formula & space group & case & functional & result \\
\hline
Cu3Ag3P2S8 & P1 & - & r²SCAN & heat of formation -0.33 eV/atom \\
PdMnTl2Br6 & C2/m & - & r2SCAN + spin-orbit coupling & MAE density 0.040 MJ/m³; magnetocrystalline anisotropy energy 0.071 meV per magnetic atom \\
Ni2LaSrGe4 & Amm2 & - & r²SCAN & wavelength of the reflectance dip 460 nm; R_min at the reflectivity dip 40 % \\
CuPt2Zn & I-4m2 & - & PET-OMat-S (machine-learned potential) & bulk modulus 173 GPa \\
W3GeSi5 & - & (110) film, about 9 Å thick & PBEsol & lattice parameter along the a axis 4.553 Å; cell length b 23.64 Å; mean nearest-neighbour (NN) spacing 2.522 Å; thickness between the outermost atoms 7.325 Å \\
CsKMoBr6 & P312 & - & HSE06 & magnitude of the largest Mo magnetic moment within atomic spheres 1.52 Bohr magnetons \\
AsS2 & P21 & negative charge carriers (e⁻) & HSE06 + spin-orbit coupling & thermoelectric power at 300 K and a carrier density of 1e+18 cm⁻³ -485 μV K⁻¹; thermoelectric power at 300 K and a carrier density of 1e+19 cm⁻³ -291 μV K⁻¹; thermoelectric power at 300 K and a carrier density of 1e+20 cm⁻³ -127 μV K⁻¹; thermoelectric power at 300 K and a carrier density of 1e+21 cm⁻³ -36 μV K⁻¹ \\
Pd3AgS4 & P42/m & - & r²SCAN & main component Vzz of the EFG tensor at Ag 13.6 ×10²¹ V/m²; ηQ(Ag) 0.00; main component Vzz of the EFG tensor at S -3.90 ×10²¹ V/m²; ηQ(S) 0.33; magnitude of CQ(S) 6.55 MHz; maximum sulfur nuclear quadrupole resonance (NQR) frequency 3.33 MHz \\
CdAg2Se4 & I41/a & - & r²SCAN & near-Fermi-level density of states (DOS, window half-width ≈ 0.4 eV) 0.333 states/eV per atom \\
PdPbF5 & C2/c & - & r²SCAN & me* 1.30 mₑ \\
Cu2Sr3Si3 & Amm2 & - & PBEsol & heat of formation -0.28 eV/atom \\
PaHSBr & R3m & - & HSE06 & theoretical minimum direct energy gap 2.25 eV \\